When V₄SiSe₈ (space group F4̄3m, #216) is calculated with r2SCAN meta-GGA, the ΔE_hull is 40 meV per atom, the E_coh is 4.20 eV/atom, the N(EF) is 0.06 per eV per atom, the unrenormalised electronic heat capacity coefficient is 1.9 mJ/(mol K²) and the density ρ is 5.32 g cm⁻³.
We ran r2SCAN meta-GGA on HfTiCAs (space group P-3m1) and found that its ΔE_hull is 45 meV per atom, its E_coh is 6.41 eV/atom, its N(EF) is 0.60 per eV per atom, its unrenormalised electronic heat capacity coefficient is 5.68 mJ/(mol K²), its density ρ is 8.92 g cm⁻³ and its formation energy with SOC is -1.031 eV/atom.
When Sr2CaPd (space group Pnma) is calculated with r²SCAN, harmonic, the r2SCAN ratio of the top to the bottom of the first phonon gap (1 if gapless) is 1.09, the DFT-r2SCAN zero point energy is 17.1 meV per atom and the r²SCAN-calculated S_vib at 298 K is 192.0 J/(mol K).
We ran PET-OMAD-S (machine-learned potential) on Sc₄AsTe₃ (space group Cmmm, #65) and found that its minimum optical phonon frequency ω_min at the Γ point (imaginary modes negative) is 57.50 cm⁻¹, its average linear thermal expansion coefficient at room temperature is 16.04 ×10⁻⁶ K⁻¹, its Grüneisen parameter at room temperature is 2.055, its Cp (300 K) is 194.88 J/(mol K) and its entropy at 298.15 K is 279.92 J/(mol K).
We ran r2SCAN meta-GGA on Li₄Tl₃Sn (space group I4/mmm, #139) and found that its ΔE_hull is 15 meV per atom, its E_coh is 2.25 eV/atom, its N(EF) is 0.26 per eV per atom, its unrenormalised electronic heat capacity coefficient is 4.88 mJ/(mol K²), its density ρ is 7.63 g cm⁻³ and its formation energy with SOC is -0.298 eV/atom.
When TiNb₃Mo (space group Cm, #8) is calculated with r2SCAN meta-GGA, the ΔE_hull is 27 meV per atom, the E_coh is 5.96 eV/atom, the N(EF) is 1.12 per eV per atom, the unrenormalised electronic heat capacity coefficient is 13.15 mJ/(mol K²) and the density ρ is 8.14 g cm⁻³.
We ran r²SCAN+rVV10, harmonic, at constant volume on In₂CrTe₄ (space group P3̄m1, #164) and found that its Cv (r2SCAN, harmonic, T = 298 K) is 169.4 J/(mol K).
We ran PBEsol+DMFT on CrRu₄ (space group I4/m, #87) and found that its γ is 19.325 mJ/(mol K²).
We ran r2SCAN meta-GGA on Ni₁₅Al₄Sn (space group P4/mmm, #123) and found that its ΔE_hull is 8 meV per atom, its E_coh is 4.73 eV/atom, its N(EF) is 0.55 per eV per atom, its unrenormalised electronic heat capacity coefficient is 26.2 mJ/(mol K²), its density ρ is 8.14 g cm⁻³ and its formation energy with SOC is -0.358 eV/atom.
We ran DFT (PBEsol) on Ca2RuH6 (space group Fm-3m) and found that its minimum optical phonon frequency ω_min at the Γ point (imaginary modes negative) is 188.3 cm⁻¹, its average linear thermal expansion coefficient at room temperature is 15.48 ×10⁻⁶ K⁻¹, its Grüneisen parameter at room temperature is 1.406, its Cp (300 K) is 112.23 J/(mol K) and its entropy at 298.15 K is 107.91 J/(mol K).
We ran r2SCAN meta-GGA on B19 MoIr (space group Pmma) and found that its S_vib at 50 K is 4.0 J/(mol K), its S_vib at 100 K is 18.8 J/(mol K), its S_vib at 200 K is 45.8 J/(mol K), its S_vib at 298 K is 64.0 J/(mol K), its S_vib at 600 K is 97.8 J/(mol K) and its S_vib at 1000 K is 123.0 J/(mol K).
When TiMo₂Ga₂ (space group P4/mbm, #127) is calculated with r2SCAN meta-GGA, the ΔE_hull is 75 meV per atom, the E_coh is 4.60 eV/atom, the N(EF) is 0.37 per eV per atom, the unrenormalised electronic heat capacity coefficient is 4.30 mJ/(mol K²) and the density ρ is 8.22 g cm⁻³.